DFT results

MACE-MPA-0 (machine-learned potential) gives PbBi₂HfO₆ (R3) a conventional cell volume (hexagonal axes, Z = 3) of 489.5 Å³ and a volume per atom of 16.32 Å³. r2SCAN+rVV10 gives InThMo₂N₅ (P2₁/m) a conventional cell volume of 544.3 Å³ and a number of atoms in the cell of 36. r2SCAN+rVV10 predicts that LiScTe2 (P-3m1) has a conventional cell volume of 102.2 Å³, a number of formula units Z of 1 and a volume per atom of 25.56 Å³. SevenNet-0 (machine-learned potential) gives SrAlGeH (P3m1) a unit cell volume (4 atoms) of 79.47 Å³. PET-OMAD-S (machine-learned potential) gives Al₅P₄As (Cm) a volume of the unit cell of 418.3 Å³, a number of atoms in the cell of 20 and a volume per atom of 20.91 Å³. HSE06 predicts that Na₂PbSiSe₄ (I4̄2m) has a cell volume V of 497.2 Å³, a number of atoms in the cell of 16 and a volume per atom of 31.08 Å³. r2SCAN gives Ac4Cu3IrO12 (C2/m) a volume of the unit cell (Z = 2) of 506.0 Å³. r2SCAN+rVV10 gives Ba₂SnTe₅ (Pnma) a cell volume (Z = 4) of 1171 Å³.